First-principles data

WRh6Sb (P4/mmm) by DFT-r2SCAN (remark: metallic, and in good metals electrons carry most of the heat) => bulk over shear modulus 1.91, longitudinal sound speed 5.74 km/s, transverse sound speed 3.19 km/s, mean sound speed 3.55 km/s, Debye temperature 432 K, minimum lattice thermal conductivity 1.1 W/(m K)
HoAgTe2 (P-421m) by r²SCAN+rVV10 => bulk over shear modulus 2.03, longitudinal sound speed 3.27 km/s, transverse sound speed 1.78 km/s, mean sound speed 1.99 km/s, Debye temperature 193 K, minimum lattice thermal conductivity 0.40 W/(m K)
In2TeO6 (indium tellurate) (Pnnm) by DFT-r2SCAN => bulk over shear modulus 2.37, longitudinal sound speed 5.49 km/s, transverse sound speed 2.85 km/s, mean sound speed 3.19 km/s, Debye temperature 400 K, minimum lattice thermal conductivity 1.1 W/(m K)
Zn3Fe3(AsO4)4 (P2_1/c) by r²SCAN+U => bulk over shear modulus 2.17, longitudinal sound speed 4.74 km/s, transverse sound speed 2.54 km/s, mean sound speed 2.83 km/s, Debye temperature 363 K, minimum lattice thermal conductivity 1.0 W/(m K)
Ba2Sr3In4 (P-3m1) by DFT-r2SCAN (remark: metallic, and in good metals electrons carry most of the heat) => bulk over shear modulus 2.51, longitudinal sound speed 2.72 km/s, transverse sound speed 1.39 km/s, mean sound speed 1.55 km/s, Debye temperature 137 K, minimum lattice thermal conductivity 0.27 W/(m K)
Ag4ZnAl2 (R-3m) by DFT-r2SCAN (remark: metallic, and in good metals electrons carry most of the heat) => bulk over shear modulus 4.50, longitudinal sound speed 3.97 km/s, transverse sound speed 1.64 km/s, mean sound speed 1.86 km/s, Debye temperature 215 K, minimum lattice thermal conductivity 0.61 W/(m K)
VTe2 (vanadium(IV) telluride) (R3m) by r²SCAN+rVV10 => bulk over shear modulus 1.84, longitudinal sound speed 2.96 km/s, transverse sound speed 1.66 km/s, mean sound speed 1.85 km/s, Debye temperature 185 K, minimum lattice thermal conductivity 0.40 W/(m K)
Fe2CoZnN (P4/mmm) by DFT-r2SCAN (remark: metallic, and in good metals electrons carry most of the heat) => bulk over shear modulus 2.22, longitudinal sound speed 6.37 km/s, transverse sound speed 3.38 km/s, mean sound speed 3.78 km/s, Debye temperature 510 K, minimum lattice thermal conductivity 1.5 W/(m K)
Bi2FeO(SeO3)2Cl3 (P2_1/m) by r²SCAN+U+rVV10 => bulk over shear modulus 1.97, longitudinal sound speed 3.79 km/s, transverse sound speed 2.08 km/s, mean sound speed 2.32 km/s, Debye temperature 271 K, minimum lattice thermal conductivity 0.68 W/(m K)
ScTeSe (Cmcm) by r²SCAN+rVV10 (remark: metallic, and in good metals electrons carry most of the heat) => bulk over shear modulus 3.56, longitudinal sound speed 3.59 km/s, transverse sound speed 1.62 km/s, mean sound speed 1.83 km/s, Debye temperature 183 K, minimum lattice thermal conductivity 0.43 W/(m K)
Zr3CN2 (C2/c) by DFT-r2SCAN (remark: metallic, and in good metals electrons carry most of the heat) => bulk over shear modulus 1.45, longitudinal sound speed 8.30 km/s, transverse sound speed 4.98 km/s, mean sound speed 5.51 km/s, Debye temperature 708 K, minimum lattice thermal conductivity 1.9 W/(m K)
Y6CN2S3 (C2/m) by DFT-r2SCAN (remark: metallic, and in good metals electrons carry most of the heat) => bulk over shear modulus 1.46, longitudinal sound speed 6.73 km/s, transverse sound speed 4.02 km/s, mean sound speed 4.45 km/s, Debye temperature 505 K, minimum lattice thermal conductivity 1.2 W/(m K)
Pt2Cu3Au (P4/mmm) by DFT-r2SCAN (remark: metallic, and in good metals electrons carry most of the heat) => bulk over shear modulus 3.33, longitudinal sound speed 4.17 km/s, transverse sound speed 1.93 km/s, mean sound speed 2.17 km/s, Debye temperature 270 K, minimum lattice thermal conductivity 0.78 W/(m K)
Nb4SiSe8 (R3m) by DFT-r2SCAN => bulk over shear modulus 1.74, longitudinal sound speed 4.55 km/s, transverse sound speed 2.60 km/s, mean sound speed 2.89 km/s, Debye temperature 307 K, minimum lattice thermal conductivity 0.69 W/(m K)
ZrTiNb2 (P4mm) by DFT-r2SCAN (remark: metallic, and in good metals electrons carry most of the heat) => bulk over shear modulus 4.07, longitudinal sound speed 4.77 km/s, transverse sound speed 2.05 km/s, mean sound speed 2.32 km/s, Debye temperature 258 K, minimum lattice thermal conductivity 0.69 W/(m K)
Mn4InC2As (P-6m2) by DFT-r2SCAN (remark: metallic, and in good metals electrons carry most of the heat) => bulk over shear modulus 1.61, longitudinal sound speed 5.87 km/s, transverse sound speed 3.42 km/s, mean sound speed 3.79 km/s, Debye temperature 492 K, minimum lattice thermal conductivity 1.3 W/(m K)